First-principles data

When RhUS3 (#62) is calculated with r2SCAN, the bulk over shear modulus is 2.37, the longitudinal sound speed is 4.58 km/s, the transverse sound speed is 2.38 km/s, the mean sound speed is 2.66 km/s, the Debye temperature is 299 K and the minimum lattice thermal conductivity is 0.74 W/(m K). We ran r2SCAN on Sr2AuGa3 (#25) (remark: metallic, and in good metals electrons carry most of the heat) and found that its bulk over shear modulus is 1.73, its longitudinal sound speed is 3.73 km/s, its transverse sound speed is 2.13 km/s, its mean sound speed is 2.36 km/s, its Debye temperature is 239 K and its minimum lattice thermal conductivity is 0.51 W/(m K). We ran r2SCAN on Sc8PtAg2 (#12) (remark: metallic, and in good metals electrons carry most of the heat) and found that its bulk over shear modulus is 2.11, its longitudinal sound speed is 4.85 km/s, its transverse sound speed is 2.61 km/s, its mean sound speed is 2.92 km/s, its Debye temperature is 311 K and its minimum lattice thermal conductivity is 0.72 W/(m K). We ran r2SCAN on MnPt12In3 (#123) (remark: metallic, and in good metals electrons carry most of the heat) and found that its bulk over shear modulus is 3.31, its longitudinal sound speed is 4.15 km/s, its transverse sound speed is 1.93 km/s, its mean sound speed is 2.17 km/s, its Debye temperature is 257 K and its minimum lattice thermal conductivity is 0.71 W/(m K). We ran r2SCAN on WMnIr6 (#123) (remark: metallic, and in good metals electrons carry most of the heat) and found that its bulk over shear modulus is 1.57, its longitudinal sound speed is 5.49 km/s, its transverse sound speed is 3.22 km/s, its mean sound speed is 3.57 km/s, its Debye temperature is 439 K and its minimum lattice thermal conductivity is 1.1 W/(m K). We ran r2SCAN on Ni3Sn2Se2 (R-3m) (remark: metallic, and in good metals electrons carry most of the heat) and found that its bulk over shear modulus is 2.20, its longitudinal sound speed is 3.97 km/s, its transverse sound speed is 2.11 km/s, its mean sound speed is 2.36 km/s, its Debye temperature is 272 K and its minimum lattice thermal conductivity is 0.68 W/(m K). When Hf2Zr6Co3Au (#21) is calculated with r2SCAN (remark: metallic, and in good metals electrons carry most of the heat), the bulk over shear modulus is 4.57, the longitudinal sound speed is 3.92 km/s, the transverse sound speed is 1.61 km/s, the mean sound speed is 1.83 km/s, the Debye temperature is 203 K and the minimum lattice thermal conductivity is 0.56 W/(m K). When Sc3Zn2Al (P4/mmm) is calculated with r2SCAN (remark: metallic, and in good metals electrons carry most of the heat), the bulk over shear modulus is 1.71, the longitudinal sound speed is 5.82 km/s, the transverse sound speed is 3.34 km/s, the mean sound speed is 3.71 km/s, the Debye temperature is 415 K and the minimum lattice thermal conductivity is 0.99 W/(m K). We ran r2SCAN on YGaSi (I41md) (remark: metallic, and in good metals electrons carry most of the heat) and found that its bulk over shear modulus is 1.63, its longitudinal sound speed is 5.69 km/s, its transverse sound speed is 3.30 km/s, its mean sound speed is 3.66 km/s, its Debye temperature is 404 K and its minimum lattice thermal conductivity is 0.94 W/(m K). When MgHfN2 (Pnma) is calculated with r2SCAN, the bulk over shear modulus is 2.04, the longitudinal sound speed is 6.11 km/s, the transverse sound speed is 3.33 km/s, the mean sound speed is 3.71 km/s, the Debye temperature is 470 K and the minimum lattice thermal conductivity is 1.3 W/(m K). We ran r2SCAN on K4B10O15(OH)4 (#15) and found that its bulk over shear modulus is 1.76, its longitudinal sound speed is 5.24 km/s, its transverse sound speed is 2.98 km/s, its mean sound speed is 3.31 km/s, its Debye temperature is 443 K and its minimum lattice thermal conductivity is 1.3 W/(m K). We ran r2SCAN on Pt3Au5 (#65) (remark: metallic, and in good metals electrons carry most of the heat) and found that its bulk over shear modulus is 6.50, its longitudinal sound speed is 3.45 km/s, its transverse sound speed is 1.23 km/s, its mean sound speed is 1.40 km/s, its Debye temperature is 163 K and its minimum lattice thermal conductivity is 0.51 W/(m K). We ran r2SCAN on Gd2W2O9 (P-1) and found that its bulk over shear modulus is 2.10, its longitudinal sound speed is 4.83 km/s, its transverse sound speed is 2.61 km/s, its mean sound speed is 2.91 km/s, its Debye temperature is 372 K and its minimum lattice thermal conductivity is 1.0 W/(m K). When YInTe2 (#12) is calculated with r2SCAN+rVV10, the bulk over shear modulus is 2.04, the longitudinal sound speed is 2.88 km/s, the transverse sound speed is 1.56 km/s, the mean sound speed is 1.75 km/s, the Debye temperature is 160 K and the minimum lattice thermal conductivity is 0.32 W/(m K). We ran r2SCAN on AgBiPdS3 (#19) and found that its bulk over shear modulus is 2.58, its longitudinal sound speed is 2.87 km/s, its transverse sound speed is 1.45 km/s, its mean sound speed is 1.63 km/s, its Debye temperature is 173 K and its minimum lattice thermal conductivity is 0.41 W/(m K). When Ni5GeSe2 (#139) is calculated with r2SCAN+rVV10 (remark: metallic, and in good metals electrons carry most of the heat), the bulk over shear modulus is 1.40, the longitudinal sound speed is 4.00 km/s, the transverse sound speed is 2.42 km/s, the mean sound speed is 2.67 km/s, the Debye temperature is 328 K and the minimum lattice thermal conductivity is 0.83 W/(m K). When MgPtIn4 (I4/mcm) is calculated with r2SCAN (remark: metallic, and in good metals electrons carry most of the heat), the bulk over shear modulus is 2.51, the longitudinal sound speed is 3.60 km/s, the transverse sound speed is 1.84 km/s, the mean sound speed is 2.06 km/s, the Debye temperature is 218 K and the minimum lattice thermal conductivity is 0.51 W/(m K). When AgCoS2 (#194) is calculated with r2SCAN, the bulk over shear modulus is 3.00, the longitudinal sound speed is 5.09 km/s, the transverse sound speed is 2.45 km/s, the mean sound speed is 2.75 km/s, the Debye temperature is 318 K and the minimum lattice thermal conductivity is 0.84 W/(m K). When Ag5BiF8 (#119) is calculated with r2SCAN, the bulk over shear modulus is 8.84, the longitudinal sound speed is 3.58 km/s, the transverse sound speed is 1.12 km/s, the mean sound speed is 1.28 km/s, the Debye temperature is 155 K and the minimum lattice thermal conductivity is 0.54 W/(m K). We ran r2SCAN on Ca4InSb (#123) (remark: metallic, and in good metals electrons carry most of the heat) and found that its bulk over shear modulus is 1.49, its longitudinal sound speed is 4.37 km/s, its transverse sound speed is 2.60 km/s, its mean sound speed is 2.88 km/s, its Debye temperature is 260 K and its minimum lattice thermal conductivity is 0.49 W/(m K). We ran r2SCAN+rVV10 on BaSrCuS3 (Cmcm) (remark: metallic, and in good metals electrons carry most of the heat) and found that its bulk over shear modulus is 2.41, its longitudinal sound speed is 3.63 km/s, its transverse sound speed is 1.88 km/s, its mean sound speed is 2.10 km/s, its Debye temperature is 213 K and its minimum lattice thermal conductivity is 0.48 W/(m K). We ran r2SCAN on LaPdAl2 (#63) (remark: metallic, and in good metals electrons carry most of the heat) and found that its bulk over shear modulus is 2.12, its longitudinal sound speed is 4.76 km/s, its transverse sound speed is 2.56 km/s, its mean sound speed is 2.86 km/s, its Debye temperature is 306 K and its minimum lattice thermal conductivity is 0.71 W/(m K). We ran r2SCAN+rVV10 on CuPt-ordered In0.5Ga0.5Sb and found that its bulk over shear modulus is 1.84, its longitudinal sound speed is 3.90 km/s, its transverse sound speed is 2.19 km/s, its mean sound speed is 2.43 km/s, its Debye temperature is 229 K and its minimum lattice thermal conductivity is 0.46 W/(m K). When PtVS4 (#1) is calculated with r2SCAN+rVV10, the bulk over shear modulus is 1.85, the longitudinal sound speed is 3.68 km/s, the transverse sound speed is 2.07 km/s, the mean sound speed is 2.30 km/s, the Debye temperature is 256 K and the minimum lattice thermal conductivity is 0.61 W/(m K). When RhPd3Zn4 (#47) is calculated with r2SCAN (remark: metallic, and in good metals electrons carry most of the heat), the bulk over shear modulus is 2.62, the longitudinal sound speed is 4.98 km/s, the transverse sound speed is 2.50 km/s, the mean sound speed is 2.81 km/s, the Debye temperature is 349 K and the minimum lattice thermal conductivity is 0.97 W/(m K). We ran r2SCAN+U on NiMnAsO6 (P-31c) (remark: metallic, and in good metals electrons carry most of the heat) and found that its bulk over shear modulus is 1.92, its longitudinal sound speed is 7.30 km/s, its transverse sound speed is 4.05 km/s, its mean sound speed is 4.51 km/s, its Debye temperature is 631 K and its minimum lattice thermal conductivity is 1.9 W/(m K). We ran r2SCAN+rVV10 on Hf(SeO3)2 (R3) and found that its bulk over shear modulus is 1.41, its longitudinal sound speed is 3.30 km/s, its transverse sound speed is 2.00 km/s, its mean sound speed is 2.21 km/s, its Debye temperature is 265 K and its minimum lattice thermal conductivity is 0.66 W/(m K). We ran r2SCAN on Sr3Rh2 (#65) (remark: metallic, and in good metals electrons carry most of the heat) and found that its bulk over shear modulus is 1.93, its longitudinal sound speed is 3.44 km/s, its transverse sound speed is 1.90 km/s, its mean sound speed is 2.12 km/s, its Debye temperature is 198 K and its minimum lattice thermal conductivity is 0.40 W/(m K). We ran r2SCAN on Ca2MgPd3Ge4 (#115) (remark: metallic, and in good metals electrons carry most of the heat) and found that its bulk over shear modulus is 3.40, its longitudinal sound speed is 4.42 km/s, its transverse sound speed is 2.03 km/s, its mean sound speed is 2.29 km/s, its Debye temperature is 254 K and its minimum lattice thermal conductivity is 0.65 W/(m K). We ran r2SCAN on Mo4SiB (#124) (remark: metallic, and in good metals electrons carry most of the heat) and found that its bulk over shear modulus is 1.89, its longitudinal sound speed is 7.32 km/s, its transverse sound speed is 4.08 km/s, its mean sound speed is 4.54 km/s, its Debye temperature is 571 K and its minimum lattice thermal conductivity is 1.5 W/(m K). When ZrPd8 (#139) is calculated with r2SCAN (remark: metallic, and in good metals electrons carry most of the heat), the bulk over shear modulus is 3.13, the longitudinal sound speed is 4.80 km/s, the transverse sound speed is 2.27 km/s, the mean sound speed is 2.55 km/s, the Debye temperature is 306 K and the minimum lattice thermal conductivity is 0.84 W/(m K). When ThOTe (#129) is calculated with r2SCAN, the bulk over shear modulus is 1.21, the longitudinal sound speed is 2.94 km/s, the transverse sound speed is 1.84 km/s, the mean sound speed is 2.03 km/s, the Debye temperature is 209 K and the minimum lattice thermal conductivity is 0.44 W/(m K).